{"formula": "cesium potassium promethium chloride (Cs2KPmCl6)", "sg": "P2_1/c, monoclinic", "xc": "r²SCAN+rVV10", "shortest Pm–Cl bond length [Å]": 2.71, "shortest K–Cl bond length [Å]": 3.00, "shortest Cs–Cl bond length [Å]": 3.46}
{"formula": "Cu2CdGeTeSe3", "sg": "Cm, monoclinic", "case": "vacancy on the Ge sublattice, growth conditions giving the lowest defect formation energy", "xc": "r²SCAN+rVV10 with HSE06 band edges", "formation energy for EF in the middle of the band gap [eV]": 2.46}